Within MACE-MPA-0 (machine-learned potential), Y2Sc3Al2InN8 (space group Pmm2, No. 25) (applied [100]–[010] shear of +3.6%) is found to have an energy relative to the unstrained cell of 6.426 meV/atom and a shear stress of 4.839 GPa.
Within DFT-r2SCAN, GaAlP2 (space group P3m1, No. 156) ((0001) plane strained biaxially by +1%) is found to have an energy relative to the unstrained cell of 2.598 meV/atom and a mean in-plane stress, positive in tension of 2.023 GPa.
hexagonal sodium phosphide ((0001) plane strained biaxially by -1%) was studied in DFT-PBEsol, where its energy relative to the unstrained cell equals 1.702 meV/atom and its mean in-plane stress, positive in tension equals -0.767 GPa.
Within PBE+D3(BJ), antifluorite sodium selenide (space group Fm-3m, No. 225) (+3% equibiaxial strain in (001), other strain components zero) is found to have an energy relative to the unstrained cell of 8.540 meV/atom and a mean in-plane stress, positive in tension of 1.677 GPa.